Calculated properties

## intermetallic SrIrPdSn2 [P4/nmm]
r²SCAN results
n(Sn 5p) per atom summed over filled states: 2.8
E_F-referenced center of mass of the occupied Sn 5p partial DOS: -3.08 eV

## intermetallic Ba2Pd17 [R-3m]
r²SCAN results
n(Ba 5p) per atom summed over filled states: 6.0
E_F-referenced center of mass of the occupied Ba 5p partial DOS: -12.61 eV
n(Pd 4d) per atom summed over filled states: 9.4
E_F-referenced center of mass of the occupied Pd 4d partial DOS: -2.35 eV